{"compound": "BiSb3Se6", "space_group": "P2_1/m", "method": "HSE06", "high-frequency relative permittivity": 14.6, "refractive index": 3.83, "optical anisotropy Δn": 0.787, "sub-gap reflectivity R": 0.343, "electronic polarizability volume [Å³ per formula unit]": 55.6}
{"compound": "monoclinic BaBiO3", "space_group": "C2/m", "method": "HSE06", "high-frequency relative permittivity": 6.98, "refractive index": 2.64, "optical anisotropy Δn": 0.084, "sub-gap reflectivity R": 0.203, "electronic polarizability volume [Å³ per formula unit]": 13.2, "measured": "electronic permittivity = 5.7"}
{"compound": "LaYO2Se", "space_group": "P21/m", "method": "HSE06", "high-frequency relative permittivity": 4.75, "refractive index": 2.18, "optical anisotropy Δn": 0.106, "sub-gap reflectivity R": 0.138, "electronic polarizability volume [Å³ per formula unit]": 13.5}
{"compound": "Ba2SrHf2O7", "space_group": "I4/mmm", "method": "r2SCAN", "high-frequency relative permittivity": 4.07, "ε_ion": 72.4, "refractive index": 2.02, "optical anisotropy Δn": 0.013, "sub-gap reflectivity R": 0.114, "electronic polarizability volume [Å³ per formula unit]": 22.5}
{"compound": "ZnBeSe2", "space_group": "Cm", "method": "HSE06", "high-frequency relative permittivity": 5.78, "refractive index": 2.40, "optical anisotropy Δn": 0.038, "sub-gap reflectivity R": 0.170, "electronic polarizability volume [Å³ per formula unit]": 11.7}
{"compound": "Hf3SnO8", "space_group": "P-43m", "method": "PBEsol", "high-frequency relative permittivity": 5.20, "lowest optical phonon frequency at Γ [cm⁻¹]": 113, "highest zone-centre phonon wavenumber with the longitudinal-optical (LO) correction [cm⁻¹]": 710, "average polar-mode frequency ⟨ω⟩ [cm⁻¹]": 156}
{"compound": "Mg15ZnO16 (magnesium zinc oxide)", "space_group": "P4/mmm", "method": "HSE06", "high-frequency relative permittivity": 3.05, "refractive index": 1.75, "optical anisotropy Δn": 0.000, "sub-gap reflectivity R": 0.074, "electronic polarizability volume [Å³ per formula unit]": 28.9}
{"compound": "LiP (lithium phosphide)", "space_group": "P2_1/c", "method": "r2SCAN", "high-frequency relative permittivity": 9.17, "ε_ion": 7.15, "refractive index": 3.03, "optical anisotropy Δn": 0.275, "sub-gap reflectivity R": 0.254, "electronic polarizability volume [Å³ per formula unit]": 5.47}
{"compound": "siderite (FeCO3)", "space_group": "R-3c", "method": "PBE0", "high-frequency relative permittivity": 3.17}
{"compound": "Sc2Se3 (scandium selenide)", "space_group": "P-31c", "method": "r2SCAN", "high-frequency relative permittivity": 8.32, "ε_ion": 12.2, "refractive index": 2.88, "optical anisotropy Δn": 0.106, "sub-gap reflectivity R": 0.235, "electronic polarizability volume [Å³ per formula unit]": 20.9}
{"compound": "CsGdZnTe3", "space_group": "Cmcm", "method": "HSE06", "high-frequency relative permittivity": 5.91, "refractive index": 2.43, "optical anisotropy Δn": 0.387, "sub-gap reflectivity R": 0.174, "electronic polarizability volume [Å³ per formula unit]": 32.0}
{"compound": "NbSeBr3", "space_group": "P2/c", "method": "r2SCAN and r2SCAN+rVV10", "high-frequency relative permittivity": 5.42, "ε_ion": 1.88, "refractive index": 2.33, "optical anisotropy Δn": 0.473, "sub-gap reflectivity R": 0.159, "electronic polarizability volume [Å³ per formula unit]": 20.1}